Calculated properties

1. Ga2GeO5 (Pnnm), (110)-oriented surface: r²SCAN+rVV10 surface energy 0.8 J/m2
2. AlCr7Ta3V (P3m1), (10-13)-oriented surface, ISPIN = 1: r2SCAN surface energy 3.2 J/m2
3. BeSe2Zn (P-4m2), (112)-oriented surface, Se-terminated, with ZnBe beneath: r2SCAN surface energy 0.5 J/m2
4. Ni3RhSi2 (Pmc2_1), (110)-oriented surface, t_film = 9.6 Å: PET-OMat-S (machine-learned potential) surface energy 2.3 J/m2
5. AgIn5Te8 (P-42m), (103)-oriented surface, terminated by 2 Te, with In beneath: r²SCAN+rVV10 surface energy 0.5 J/m2
6. φ-Al10Mn3, (10-12)-oriented surface: r2SCAN surface energy 1.5 J/m2
7. Ir2W (Immm), (013)-oriented surface: r2SCAN surface energy 2.6 J/m2
8. HgMgSb4 (F222), (010)-oriented surface: r²SCAN+rVV10 surface energy 0.5 J/m2
9. As2Cd2Ra (P-3m1), (11-20)-oriented surface, t_film = 6.8 Å: HSE06 surface energy 0.5 J/m2
10. type-I clathrate Ba4Si23, (211)-oriented surface: r2SCAN surface energy 0.5 J/m2
11. RhRu3 (P6_3/mmc), (10-11)-oriented surface: PBEsol surface energy 3.0 J/m2
12. Ba2MgTeO6 (Fm-3m), (100) surface, ending in half a plane of Ba over O: r2SCAN surface energy 1.3 J/m2